First-principles data

SrCaAlTaO6 in F-43m, No. 216; DFT (LDA) (remark: doubtful: the cell and its end members may not have kept one structure); enthalpy of mixing ΔH_mix from the Fm-3m end members Sr2AlTaO6 and Ca2AlTaO6: 3.358 meV atom⁻¹